Computed values

With r²SCAN+DMFT at 600 K with a fixed double counting, we obtain for Al2NbTi3C2 [No. 156] a smaller of the magnetic-ion shares of the valence and conduction band edge states in DMFT, taken as 0 when no gap exists or a wide band sets it of 0.00 % and an electronic heat capacity coefficient by DMFT of 6.08 mJ/(mol K²).
Calculations on Ge2Si3 [No. 74] with PET-OMAD-S (machine-learned potential) yield a lowest Γ-point phonon frequency excluding acoustic modes (imaginary reported as negative) of 68.13 cm^-1, a mean coefficient of linear thermal expansion at T = 300 K of 2.555 ppm/K, a Grüneisen constant γ at 300 K of 0.359, a CP(T = 300 K) of 106.60 J/(mol K) and a S(298.15 K) of 128.95 J/(mol K).
With PET-OMAD-S (machine-learned potential), we obtain for TiMg2GeO6 [No. 146] a mean coefficient of linear thermal expansion at T = 300 K of 8.428 ppm/K, a Grüneisen constant γ at 300 K of 1.395, a CP(T = 300 K) of 185.9 J/(mol K) and a S(298.15 K) of 151.7 J/(mol K).
Calculations on Ga4IrRh2Sr [No. 166] with r2SCAN yield an energy above the hull (EAH) of 88 meV per atom, a cohesive energy (E_coh) of 4.51 eV per atom, a DOS(EF) of 0.42 per eV per atom, an unrenormalised electronic heat capacity coefficient of 7.84 mJ/(mol K²), a D_calc of 8.89 g cm⁻³ and a formation energy with SOC of -0.603 eV per atom.